Simulation summary

Compound  Symmetry  Method  Electron-phonon coupling λ
BaIrSi  P213, No. 198  linear response in PBEsol  0.98
MgIr2Al  Fm-3m, No. 225  linear response in PBEsol  0.11
LiTl  Pm-3m  linear response in r²SCAN  0.82
Sc2N  R-3m, No. 166  linear response in PBEsol  0.31